Within hybrid DFT (HSE06), K5AgCl6 [No. 12] is found to have a computed band gap of 4.95 eV.
In4I3Cl [Cmmm] was studied in hybrid DFT (HSE06), where its computed band gap equals 1.27 eV.
Within HSEsol, W2MoS4Se2 [No. 187] is found to have a computed band gap of 1.38 eV.
AgCu3Cl4 [I-42m] was studied in DFT (r2SCAN), where its computed band gap equals 0.76 eV.
ordered Sr3Si0.75Ge0.25O [No. 6] was studied in hybrid DFT (HSE06), where its computed band gap equals 0.84 eV.
GdTbO2S [No. 156] was studied in hybrid DFT (HSE06) (remark: 4f levels left out), where its computed band gap equals 4.08 eV.
SrPbTi2SnO8 [Cm] (on the lattice of SrCaTi2SnO8) was studied in hybrid DFT (HSE06), where its computed band gap equals 3.24 eV.
Within hybrid DFT (HSE06), BaScO6I [No. 149] is found to have a computed band gap of 4.18 eV.
Ba3Ta6Si4O26 [No. 189] was studied in BEEF-vdW, where its computed band gap equals 3.14 eV.
An ultrathin sheet of ordered W0.5Mo0.5O3 [No. 6] (N = 2 layers) was studied in DFT (r2SCAN), where its computed band gap equals 1.15 eV.
Within hybrid DFT (HSE06), Ba8In6O17 [No. 12] is found to have a computed band gap of 1.67 eV.
Within DFT (r2SCAN), Ca2NiSn8 [No. 123] is found to have a computed band gap of 0.00 eV.
Within hybrid DFT (HSE06), MgAlO(PO4) [No. 14] is found to have a computed band gap of 6.97 eV.
Within HSE06+D3, C5H10N2Se2 [C2/c] (on the lattice of C5H10N2S2) is found to have a computed band gap of 3.76 eV.
CeMgTeO6 [P-31c] was studied in DFT (r2SCAN), where its computed band gap equals 1.85 eV.
Within optB88-vdW, HfNb3Sn2 [No. 38] is found to have a computed band gap of 0.00 eV.
Within HSE06+D3, CBrN [No. 160] is found to have a computed band gap of 6.69 eV.
Within hybrid DFT (HSE06), Ba3BPO3 [No. 194] is found to have a computed band gap of 2.30 eV.
Y2IrP [No. 38] was studied in DFT (r2SCAN), where its computed band gap equals 0.00 eV.
Within HISS, ordered Zr0.25Ti0.75Cu [No. 99] is found to have a computed band gap of 0.00 eV.
ZnInPS [No. 160] was studied in hybrid DFT (HSE06), where its computed band gap equals 1.68 eV.
Within hybrid DFT (HSE06), NaAgZnF4 [No. 74] is found to have a computed band gap of 3.78 eV.
Within hybrid DFT (HSE06), ordered Al2Sn0.5Si0.5Te [No. 82] is found to have a computed band gap of 1.52 eV.
Within hybrid DFT (HSE06), Ag3PO4 [No. 218] is found to have a computed band gap of 1.77 eV.